Simulation summary

BiMnSe2I (C2/m, No. 12) was studied in r²SCAN+rVV10, where its hole mass (along a) equals 0.60 m_e, its hole mass (along b) equals 0.74 m_e and its hole mass (normal to the ab plane) equals 3.9 m_e.
Within r²SCAN+rVV10, a film of NiAl(110) on KCl(110) is found to have a spacing of 2.72 Å.
CaAgSb (Pnma) was studied in GW (G0W0@HSE06), where its quasiparticle weight at valence top equals 0.79 and its quasiparticle weight at conduction bottom equals 0.78.
Within r²SCAN+rVV10, Ba5YTe6 (C2/m, No. 12) is found to have a field gradient Vzz (Y) of 0.21 ×10²¹ V/m² and a field gradient's asymmetry (Y) of 0.99.
Within DFT-r2SCAN, InB4N4P (R3m) is found to have a lowest optical phonon at the zone centre (negative if imaginary) of 47.94 cm⁻¹.
Ti2Sn2Te3SSe4 (P1, No. 1) (shear strain of +1.2% between the [010] and [001] directions) was studied in DFT-PBEsol, where its lowest optical phonon at the zone centre (negative if imaginary) equals 25.43 cm⁻¹.
Within PET-OMat-S (machine-learned potential), MgPdAu6 (I4/mmm) is found to have a bulk modulus of 124 GPa.
Within DFT-r2SCAN, L12 NbRh3 is found to have a mean Bader charge (Nb) of 1.50 e and a mean Bader charge (Rh) of -0.50 e.
V_{Cr} in scheelite-type SrCrO4 was studied in r²SCAN with HSE06 band edges, where its transition level above valence band (0/-1) equals 3.43 eV, its transition level below conduction band (0/-1) equals 0.42 eV, its transition level above valence band (-1/-2) equals 3.75 eV and its transition level below conduction band (-1/-2) equals 0.10 eV.
K2ZrI6 (R-3, No. 148) was studied in r²SCAN+rVV10, where its electron density of states mass equals 6.0 m_e, its effective density of conduction states at 300 K equals 3.7e+20 per cm³, its distance to the next conduction band equals 0.00 eV, its hole mass equals 0.98 m_e, its hole density of states mass equals 1.1 m_e and its effective density of valence states at 300 K equals 2.9e+19 per cm³.
InAu2Sb (Pmmm, No. 47) was studied in DFT (LDA), where its lowest optical phonon at the zone centre (negative if imaginary) equals 13.07 cm⁻¹.
Sc4SnTe4 (C2/m, No. 12) was studied in r²SCAN+rVV10, where its elastic constant (C44) equals 28.6 GPa, its elastic constant (C55) equals 32.3 GPa, its elastic constant (C66) equals 40.3 GPa, its elastic constant (C15) equals -0.3 GPa, its elastic constant (C25) equals -6.8 GPa and its elastic constant (C35) equals 15.3 GPa.